Simulation summary

[r2SCAN+U] Ti4V2O9 [Cc, No. 9]: n-type DOS effective mass = 13 m_0, effective DOS Nc (T = 300 K) = 1.2e+21 cm^-3, ΔE to next CB (same spin) = 0.00 eV, energy distance to the bottom of the conduction band of opposite spin = 0.01 eV, hole effective mass mp* = 8.9 m_0, valence band DOS mass = 4.7 m_0
[r2SCAN+U] Ba2FeV2O9 [P2_1/m, No. 11]: n-type DOS effective mass = 6.9 m_0, effective DOS Nc (T = 300 K) = 4.6e+20 cm^-3, ΔE to next CB (same spin) = 0.02 eV, energy distance to the bottom of the conduction band of opposite spin = 1.03 eV, hole effective mass mp* = 4.4 m_0, valence band DOS mass = 3.6 m_0
[r²SCAN] Li2US4 [Imma, No. 74]: n-type DOS effective mass = 13 m_0, effective DOS Nc (T = 300 K) = 1.1e+21 cm^-3, spacing of the two lowest CBs = 0.00 eV, hole effective mass mp* = 1.6 m_0, valence band DOS mass = 2.9 m_0, valence band effective density of states Nv at 300 K = 1.2e+20 cm^-3
[r2SCAN+rVV10] Cs3Ta2AsS11 [P2_1/c, No. 14]: n-type DOS effective mass = 5.1 m_0, effective DOS Nc (T = 300 K) = 2.9e+20 cm^-3, spacing of the two lowest CBs = 0.00 eV, hole effective mass mp* = 6.9 m_0, valence band DOS mass = 5.9 m_0, valence band effective density of states Nv at 300 K = 3.6e+20 cm^-3
[r2SCAN+rVV10] FrMnAs [P4/nmm, No. 129]: n-type DOS effective mass = 0.18 m_0, effective DOS Nc (T = 300 K) = 2e+18 cm^-3, ΔE to next CB (same spin) = 0.18 eV, hole effective mass mp* = 0.91 m_0, valence band DOS mass = 2.8 m_0, valence band effective density of states Nv at 300 K = 1.2e+20 cm^-3
[r²SCAN] Rb6Pd2O5 [Cm, No. 8]: n-type DOS effective mass = 5.6 m_0, effective DOS Nc (T = 300 K) = 3.4e+20 cm^-3, spacing of the two lowest CBs = 0.09 eV, hole effective mass mp* = 15 m_0, valence band DOS mass = 14 m_0, valence band effective density of states Nv at 300 K = 1.4e+21 cm^-3
[r2SCAN+U] ZnCoF5 [P2_1/c, No. 14]: n-type DOS effective mass = 33 m_0, effective DOS Nc (T = 300 K) = 4.7e+21 cm^-3, ΔE to next CB (same spin) = 0.00 eV, hole effective mass mp* = 12 m_0, valence band DOS mass = 13 m_0, valence band effective density of states Nv at 300 K = 1.2e+21 cm^-3
[r²SCAN] TaNbO4 [C2/m, No. 12]: n-type DOS effective mass = 1.5 m_0, effective DOS Nc (T = 300 K) = 4.6e+19 cm^-3, spacing of the two lowest CBs = 0.52 eV, hole effective mass mp* = 2.3 m_0, valence band DOS mass = 4.0 m_0, valence band effective density of states Nv at 300 K = 2e+20 cm^-3
[r2SCAN+rVV10] Cs3Mg2GeBr9 [P-3m1]: n-type DOS effective mass = 0.35 m_0, effective DOS Nc (T = 300 K) = 5.3e+18 cm^-3, spacing of the two lowest CBs = 0.90 eV, hole effective mass mp* = 1.8 m_0, valence band DOS mass = 4.3 m_0, valence band effective density of states Nv at 300 K = 2.2e+20 cm^-3
[r2SCAN+U] Ag2MnAuCl8 [P-1, No. 2]: n-type DOS effective mass = 1.2 m_0, effective DOS Nc (T = 300 K) = 3.1e+19 cm^-3, ΔE to next CB (same spin) = 0.29 eV, energy distance to the bottom of the conduction band of opposite spin = 0.32 eV, hole effective mass mp* = 2.2 m_0, valence band DOS mass = 3.1 m_0
[r²SCAN] Ti2FePdSb2 [I-42d, No. 122]: n-type DOS effective mass = 2.8 m_0, effective DOS Nc (T = 300 K) = 1.2e+20 cm^-3, ΔE to next CB (same spin) = 0.00 eV, energy distance to the bottom of the conduction band of opposite spin = 0.01 eV, hole effective mass mp* = 1.2 m_0, valence band DOS mass = 2.9 m_0
[r²SCAN] Rb2HfO2(OH)2 [C2/m, No. 12]: n-type DOS effective mass = 0.46 m_0, effective DOS Nc (T = 300 K) = 7.9e+18 cm^-3, spacing of the two lowest CBs = 0.44 eV, hole effective mass mp* = 2.2 m_0, valence band DOS mass = 6.9 m_0, valence band effective density of states Nv at 300 K = 4.5e+20 cm^-3
[r2SCAN+U+rVV10] RbCoPuCl6 [C2, No. 5]: n-type DOS effective mass = 19 m_0, effective DOS Nc (T = 300 K) = 2.1e+21 cm^-3, ΔE to next CB (same spin) = 0.01 eV, energy distance to the bottom of the conduction band of opposite spin = 1.66 eV, valence band DOS mass = 24 m_0, valence band effective density of states Nv at 300 K = 2.9e+21 cm^-3
[r2SCAN+rVV10] La2CuGaSe5 [Cmc2_1, No. 36]: n-type DOS effective mass = 0.40 m_0, effective DOS Nc (T = 300 K) = 6.3e+18 cm^-3, spacing of the two lowest CBs = 0.31 eV, hole effective mass mp* = 0.86 m_0, valence band DOS mass = 1.3 m_0, valence band effective density of states Nv at 300 K = 3.9e+19 cm^-3
[r2SCAN+rVV10] HgSnCl2 [R-3m, No. 166]: n-type DOS effective mass = 0.47 m_0, effective DOS Nc (T = 300 K) = 8.2e+18 cm^-3, spacing of the two lowest CBs = 1.82 eV, hole effective mass mp* = 0.67 m_0, valence band DOS mass = 1.8 m_0, valence band effective density of states Nv at 300 K = 6e+19 cm^-3
[r²SCAN] RbIrTeO6 [P312, No. 149]: n-type DOS effective mass = 28 m_0, effective DOS Nc (T = 300 K) = 3.8e+21 cm^-3, ΔE to next CB (same spin) = 0.00 eV, hole effective mass mp* = 2.1 m_0, valence band DOS mass = 4.2 m_0, valence band effective density of states Nv at 300 K = 2.2e+20 cm^-3